DFT results

Compound, Symmetry, Method, Result
FeCu4S5, I-4, r2SCAN, unit cell volume 350.6 Å³; number of atoms in the cell 20; volume per atom 17.53 Å³
W3Mo4, R3m, PBEsol, volume of the unit cell (hexagonal axes) 325.6 Å³; number of formula units Z 3
Al2Ca3Na2F14, I213, r2SCAN, unit cell volume 1061 Å³; number of formula units Z 4
Hf2La2O7 pyrochlore, -, SCAN+rVV10, volume of the unit cell 1225 Å³; number of atoms in the cell 88
HgCu2SiSe3S, Cm, PET-MAD-S 1.6 (machine-learned potential), volume of the unit cell 346.9 Å³; number of formula units Z 2; volume per atom 21.68 Å³
Cd4Ni16Lu3Y, P-43m, r2SCAN, conventional cell volume (Z = 1) 332.3 Å³
GaLaOSe2, Pbcm, PBEsol, unit cell volume 394.4 Å³; number of atoms in the cell 20
Ra2YMoO6, Fm-3m, PBEsol, volume of the conventional unit cell (Z = 4) 595.8 Å³; volume per atom 14.90 Å³
MnCo2Ni, P4/mmm, MACE-MPA-0 (machine-learned potential), unit cell volume (Z = 1) 45.47 Å³
CrVO5P, C2/c, r2SCAN, cell volume V 349.8 Å³; number of formula units Z 4
MoWZr2, P4mm, PBEsol, cell volume V 73.59 Å³; number of formula units Z 1
Nb3Mo2Al, P4/mmm, MACE-MPA-0 (machine-learned potential), cell volume V 101.1 Å³; number of formula units Z 1
SnO, Pca21, rev-vdW-DF2, cell volume V (8 atoms) 155.9 Å³; volume per atom 19.49 Å³
NiVSi, F-43m, PBEsol, unit cell volume 159.2 Å³; number of formula units Z 4
CrTeO3F, P21/c, PBE+U, cell volume 326.2 Å³; number of atoms in the cell 24; volume per atom 13.59 Å³
B3 TiC, -, PBEsol, volume of the unit cell (Z = 4) 102.9 Å³; volume per atom 12.87 Å³